Calculated properties

Q: What does r2SCAN+rVV10 give for (H3O)Br·H2O (P21/c, monoclinic)?
A: The elastic tensor component C11 is 20.4 GPa, the elastic tensor component C12 is 11.3 GPa, the elastic tensor component C13 is 13.8 GPa, the elastic tensor component C22 is 27.7 GPa, the elastic tensor component C23 is 13.9 GPa and the elastic tensor component C33 is 30.8 GPa.

Q: What does r²SCAN give for Al4 Ca2 Ni1 Si2 (I4/mmm, tetragonal)?
A: The elastic tensor component C11 is 164 GPa, the elastic tensor component C12 is 37.7 GPa, the elastic tensor component C13 is 37.3 GPa, the elastic tensor component C33 is 134 GPa, the elastic tensor component C44 is 51.0 GPa and the elastic tensor component C66 is 53.4 GPa.

Q: What does r²SCAN give for Ca1 Cu1 Zn1 (Pnma, orthorhombic)?
A: The elastic tensor component C44 is 32.2 GPa, the elastic tensor component C55 is 25.7 GPa and the elastic tensor component C66 is 15.9 GPa.

Q: What does r2SCAN+rVV10 give for C8H9CoNO6 (P-1, triclinic)?
A: The elastic tensor component C44 is 17.5 GPa, the elastic tensor component C55 is 19.6 GPa, the elastic tensor component C66 is 11.8 GPa, the elastic tensor component C14 is -1.9 GPa, the elastic tensor component C15 is -0.1 GPa and the elastic tensor component C16 is -10.3 GPa.